BeSe (beryllium selenide) (P4₂/mnm, no. 136) by HSE → calculated energy band gap 3.73 eV [experiment: BeSe (F-43m): band gap 4.0 eV]
L12 Mg₃In by r²SCAN → calculated energy band gap 0.00 eV [experiment: band gap 0 eV (AuCu3 type, a metal, no gap)]